{"compound": "Cs2Zn3NpF12", "space_group": "R-3m", "method": "r²SCAN+U", "μ0M [T]": 0.11}
{"compound": "BiSe2", "space_group": "#12", "method": "HSE06, with r²SCAN's spin-orbit correction", "calculated energy gap of the cell's light-absorbing material [eV]": 0.77}
{"compound": "Cd8Si8Sb15Te", "space_group": "#5", "method": "GGA-PBEsol", "volume per atom [Å³/atom]": 29.9}
{"compound": "Ba2IrAgN", "space_group": "#123", "method": "r²SCAN+rVV10", "real part of the dielectric function at 633 nm": -2.8, "optical dielectric constant (imaginary part, 633 nm)": 12}
{"compound": "La2Pt4SnGe3", "space_group": "#115", "method": "r²SCAN", "La 5d projected DOS at the Fermi level (states/eV per La atom)": 0.84, "La 4f projected DOS at the Fermi level (states/eV per La atom)": 0.12, "Pt 5d projected DOS at the Fermi level (states/eV per Pt atom)": 0.39, "Sn 5s projected DOS at the Fermi level (states/eV per Sn atom)": 0.094, "Sn 5p projected DOS at the Fermi level (states/eV per Sn atom)": 0.34, "Ge 4s projected DOS at the Fermi level (states/eV per Ge atom)": 0.077}
{"compound": "SrCl2F2", "space_group": "#12", "method": "r²SCAN", "E above hull [meV atom⁻¹]": 100, "cohesive energy Ec [eV per atom]": 3.72, "D_calc [g cm⁻³]": 2.95}
{"compound": "FePt3Ni2", "space_group": "#2", "method": "GGA-PBEsol", "formation energy from the elements [eV per atom]": -0.10}
{"compound": "Fe2Si8As3P5", "space_group": "#1", "system": "P1 ordered phase, 42% dissimilar pairs", "method": "r²SCAN", "ΔE relative to the P1 ordered structure (58% unlike pairs) [meV atom⁻¹]": 0.050}
{"compound": "MnCoSi2", "space_group": "#4", "method": "r²SCAN+SOC", "spin contribution to the magnetization [T]": 0.54}
{"compound": "Si2N2O", "space_group": "#36", "system": "Va_N-C_N associate", "method": "HSE", "remark": "C_N–v_N(0) can rearrange into a lower defect; C_N–v_N can rearrange into a lower defect", "trap level Et − Ev (0/-1) [eV]": 3.89, "trap depth Ec − Et (0/-1) [eV]": 2.71}
{"compound": "Cs2Zn2O3", "space_group": "#12", "method": "r²SCAN+SOC", "valence-band spin splitting [meV]": 0.00, "spin-splitting parameter α of the valence band [eV Å]": 0.00, "spin-splitting energy ΔE (CB) [meV]": 0.00, "conduction-band spin-splitting coefficient α [eV Å]": 0.00}
{"compound": "NaNbTe2", "space_group": "#194", "method": "r²SCAN+rVV10", "density of states effective mass for electrons [mₑ]": 1.9, "effective DOS Nc (T = 300 K) [per cm³]": 6.4e+19, "energy separation to the next conduction band [eV]": 0.45, "effective mass of a hole (m*h) [mₑ]": 0.82, "effective hole mass for density of states calculations [mₑ]": 1.0, "effective density of states in the valence band at room temperature [per cm³]": 2.5e+19}
{"compound": "Ni2Ge", "space_group": "#194", "system": "(0001)-plane biaxial strain: -2%", "method": "PET-OMat-S (machine-learned potential)", "remark": "without LO-TO splitting", "top zone-centre optical mode [1/cm]": 325}
{"compound": "InAl3Sb4", "space_group": "#156", "system": "(11-20)-plane biaxial strain: +2%", "method": "GGA-PBEsol", "remark": "without LO-TO splitting", "top zone-centre optical mode [1/cm]": 308}
{"compound": "AlCrO3", "space_group": "R-3", "method": "r²SCAN+U", "calculated minimum direct band gap [eV]": 3.84}
{"compound": "Ba2ScTaS6", "space_group": "#166", "method": "r²SCAN", "occupation n_5p per Ba atom": 6.0, "centroid of the occupied Ba 5p PDOS (E_VBM = 0) [eV]": -12.96, "occupation n_3d per Sc atom": 1.8, "occupation n_5d per Ta atom": 3.6, "occupation n_3p per S atom": 4.9, "centroid of the occupied S 3p PDOS (E_VBM = 0) [eV]": -2.42}
{"compound": "Sc2MoO6", "space_group": "#150", "system": "temperature: 300", "method": "HSE", "lattice thermal conductivity along the most conductive direction at room temperature from the Boltzmann transport equation with HSE06 [W m⁻¹ K⁻¹]": 2.77, "direction-averaged LTC in the isotopically pure limit at room temperature (phonon BTE at the HSE06 level) [W m⁻¹ K⁻¹]": 2.71, "relative weight of the four-phonon channel in the scattering of phonons that carry heat, from HSE06-based Boltzmann transport at room temperature [%]": 9.2, "κ-weighted median phonon MFP (HSE06, BTE, 300 K) [nm]": 24.1, "lattice thermal conductivity along the a axis at room temperature from the Boltzmann transport equation with HSE06 [W m⁻¹ K⁻¹]": 2.77, "κL along b at room temperature (BTE, HSE06) [W m⁻¹ K⁻¹]": 2.77}
{"compound": "BiCr3(BO3)4 (01-12) surface", "space_group": "#155", "system": "terminated by O over CrBO (out of BiCrB2O2), O and O, from the bulk band edges", "method": "HSE", "surface electron affinity χ [eV]": 2.57}
{"compound": "Mo4Se5Te3", "space_group": "#156", "method": "BEEF-vdW", "remark": "doubtful", "harmonic mean of the directional hole effective masses [mₑ]": 1.030}
{"compound": "Ca2Ag4InGa3", "space_group": "#115", "method": "r²SCAN", "CIELAB lightness L*": 90, "a* (CIELAB colour)": -5, "yellowness (b*)": 13, "CIELAB chroma C*": 14}
{"compound": "Pt5Ge2", "space_group": "#15", "method": "r²SCAN", "reflectivity for light of wavelength 450 nm [%]": 53, "reflectivity for light of wavelength 550 nm [%]": 57, "reflectivity for light of wavelength 633 nm [%]": 61, "reflectivity for light of wavelength 650 nm [%]": 62}
{"compound": "CoCu2Al (010) surface", "space_group": "#12", "system": "4.0 Å thick film", "method": "r²SCAN+rVV10", "remark": "doubtful: it includes the strain energy of another functional's geometry", "surface energy σ [J m-2]": 2.23}
{"compound": "Ca2BiO2(AsO4)", "space_group": "#36", "system": "Li_Ca, growth conditions giving the lowest defect formation energy", "method": "r²SCAN with HSE06 band edges", "remark": "further charges may be stable", "defect formation energy at the valence band maximum (q = +1) [eV]": 1.24, "defect formation energy at the valence band maximum (q = -1) [eV]": 2.53}
{"compound": "cubic RuSi(110)/orthorhombic Ca3GeO(121) heterojunction", "method": "r²SCAN+rVV10 with HSE06 band edges", "barrier height for holes going from RuSi to Ca3GeO [eV]": -0.54, "barrier height for electrons going from Ca3GeO to RuSi [eV]": -0.45}